Computed values

In2Te3 (R-3c) / r²SCAN+rVV10 / E<sub>form</sub>: -0.34 eV/atom; vs experiment: In2Te3 (F-43m): formation enthalpy -47 kcal/mol (298 K)
F<sub>6</sub>PbRb<sub>2</sub> (P31c) / r²SCAN / E<sub>form</sub>: -2.62 eV/atom
B<sub>2</sub>GaLi<sub>3</sub>O<sub>6</sub> (I-42d) / r²SCAN / E<sub>form</sub>: -2.39 eV/atom
GeK<sub>2</sub>Te<sub>3</sub> (P-1) / r²SCAN+rVV10 / E<sub>form</sub>: -0.73 eV/atom
BaBiClO<sub>2</sub> (Cmcm) / r²SCAN / E<sub>form</sub>: -2.24 eV/atom
N<sub>3</sub>TiZr<sub>2</sub> (I4/mmm) / LDA / E<sub>form</sub>: -2.13 eV/atom
B<sub>2</sub>CLiN (Pbcm) / r²SCAN+rVV10 / E<sub>form</sub>: -0.78 eV/atom
AcNbO<sub>4</sub> (Cmc2<sub>1</sub>) / HSE06 / E<sub>form</sub>: -3.24 eV/atom
Au<sub>4</sub>BaCs (P6/mmm) / r²SCAN / E<sub>form</sub>: -0.57 eV/atom
Cd2RhPr (Fm-3m, #225) / r²SCAN+rVV10 / E<sub>form</sub>: -0.20 eV/atom
FeNa<sub>2</sub>O<sub>4</sub>V (P2/m) / r²SCAN+U / E<sub>form</sub>: -2.07 eV/atom
BiInTe<sub>3</sub> (R3m) / r²SCAN+rVV10 / E<sub>form</sub>: -0.32 eV/atom
Cs<sub>3</sub>H<sub>6</sub>In (R-3m) / r²SCAN / E<sub>form</sub>: -0.17 eV/atom
ZrOsInGa4 (P4/mmm) / r²SCAN / E<sub>form</sub>: -0.33 eV/atom
Al<sub>2</sub>Mg<sub>6</sub>Pd (P-62m) / r²SCAN / E<sub>form</sub>: -0.19 eV/atom
INaPo (P4/nmm) / PBE / E<sub>form</sub>: -0.75 eV/atom
ordered Hg<sub>0.5</sub>Cd<sub>0.5</sub>Te (R3m) / r²SCAN+rVV10 / E<sub>form</sub>: -0.34 eV/atom
Ge<sub>3</sub>Si<sub>7</sub>Sn<sub>2</sub> (P3m1) / PBEsol / E<sub>form</sub>: 0.09 eV/atom
Br<sub>5</sub>LaLiNa<sub>3</sub> (R3m) / HSEsol / E<sub>form</sub>: -1.64 eV/atom
AsCTaZr (P-3m1) / r²SCAN / E<sub>form</sub>: -0.94 eV/atom
B<sub>4</sub>MgMn (Pbam) / r²SCAN / E<sub>form</sub>: -0.29 eV/atom
CsSb (P2<sub>1</sub>2<sub>1</sub>2<sub>1</sub>) / r²SCAN+D3 / E<sub>form</sub>: -0.61 eV/atom
BaLi<sub>6</sub> (P4/mmm) / r²SCAN / E<sub>form</sub>: 0.05 eV/atom
ordered Ge<sub>0.5</sub>Si<sub>0.5</sub>O<sub>2</sub> (P-6m2) / PBEsol (remark: doubtful: it includes the strain energy of another functional's geometry) / E<sub>form</sub>: -2.17 eV/atom
TiO(SeO4) (P21/c) / r²SCAN+rVV10 / E<sub>form</sub>: -1.77 eV/atom
Gd<sub>3</sub>H<sub>8</sub>Mg (Pm-3m) / r²SCAN / E<sub>form</sub>: -0.59 eV/atom
Ni3Te2S2 (R-3c) / r²SCAN / E<sub>form</sub>: -0.24 eV/atom
CdGe<sub>2</sub>Na<sub>2</sub>S<sub>6</sub> (Cc) / r²SCANh / E<sub>form</sub>: -0.84 eV/atom
Ga<sub>8</sub>N<sub>9</sub>Zr<sub>2</sub> (P3m1) / r²SCAN / E<sub>form</sub>: -0.83 eV/atom
Pb2YF7 (C2/c) / r²SCANh / E<sub>form</sub>: -3.35 eV/atom
Ag<sub>2</sub>Al<sub>4</sub>Te<sub>7</sub> (C2) / r²SCAN / E<sub>form</sub>: -0.48 eV/atom
Cs6Hf3AsF15 (P31m) / r²SCAN / E<sub>form</sub>: -3.39 eV/atom